| Compound | Symmetry | Case | Functional | Remark | Result |
|---|---|---|---|---|---|
| TaNi14Zn intermetallic | P4/mmm | - | DFT-r2SCAN | - | DOS(EF) (with SOC) 0.99 per eV per atom; E_coh with spin-orbit coupling 4.64 eV atom⁻¹ |
| FeRhPd2 intermetallic | Pmmn | - | DFT-r2SCAN | - | μ_0M_s 1.06 T; degree of spin polarisation at the Fermi energy -55 % |
| scandium telluride Sc2Te | Pnma | at a temperature of 600 K | DFT-r2SCAN | - | median phonon mean free path for heat conduction 15 nm; median phonon group velocity (heat-carrying modes) 2.5 km s⁻¹; median relaxation time of heat-carrying phonons 6.0 ps |
| barium niobium oxide Ba2Nb2O7 | C2/m | 8 GPa | DFT-r2SCAN | without LO-TO splitting | highest-frequency Γ mode without LO–TO splitting 868 cm^-1 |
| C13H10CuN2O4 | P2_1 | - | r²SCAN+rVV10 | - | μ_0M_s 0.041 T |
| double perovskite Ba2ErRuO6 | - | - | DFT-r2SCAN | - | Curie-Weiss temperature ΘCW (4f moments not included) -274 K |
| cesium magnesium niobium telluride Cs2MgNbTe4 | I-42m | j: 0.1, double counting: fixed, bands: pbesol, kelvin: 600 | PBEsol+DMFT at 600 K with J = 0.1 eV and a fixed double counting, paramagnetic | - | paramagnetic DMFT band gap 0.0 eV; mass enhancement m*/m from DFT+DMFT 1.38; coefficient of the T-linear electronic heat capacity per formula unit in DMFT 17.3 mJ/(mol K²); maximum single-axis long-lived local moment of the paramagnetic phase from DMFT 0.54 μB; largest single-axis instantaneous local moment from dynamical mean-field theory 1.65 μB |
| BaZnPF | P4/nmm | vacant F site, under the most favorable growth conditions for the defect | r²SCAN with HSE06 band edges | - | formation energy (EF = Eg/2) -0.04 eV |
| LuBi2O4I | P4/mmm | holes | HSE06 + SOC | - | thermoelectric power at 900 K and a carrier density of 1e+18 cm⁻³ 716 uV/K; thermoelectric power at 900 K and a carrier density of 1e+19 cm⁻³ 517 uV/K; thermoelectric power at 900 K and a carrier density of 1e+20 cm⁻³ 320 uV/K; thermoelectric power at 900 K and a carrier density of 1e+21 cm⁻³ 136 uV/K |
| ZrNb2W | Fm-3m | (210) surface | DFT-PBEsol | - | WF 3.91 eV |
| Ca2As3 | P2/c | - | DFT-r2SCAN | - | electron effective mass 0.36 m_0 |
| copper hafnium sulfide Cu3Hf3S8 | R-3m | - | DFT-r2SCAN | - | copper 3d density of states at the Fermi energy per eV per copper atom 0.48; hafnium 5d density of states at the Fermi energy per eV per hafnium atom 0.085; sulfur 3p density of states at the Fermi energy per eV per sulfur atom 0.23 |
| MgCdSi2P4 | I-4 | - | DFT-HSE06 | - | lowest zone-center optical phonon frequency (negative if imaginary) 92.54 cm^-1 |
| K3Ta(O2)4 | I-42m | - | DFT-r2SCAN | - | calculated band-gap energy 3.95 eV |
| In6PAs5 | C222 | - | DFT-r2SCAN | - | volumetric mass density 5.406 g/cm^3; mean nearest-neighbour distance 2.613 Å; a-axis length 6.075 Å; b lattice parameter 18.22 Å; cell parameter along the c axis 6.075 Å; ⟨d⟩ from the In site to its 4 NNs 2.630 Å |
| MgPt5As | P4/mmm | - | DFT-r2SCAN | - | ε1 at 633 nm -3.0; imaginary part of the dielectric function at 633 nm 43 |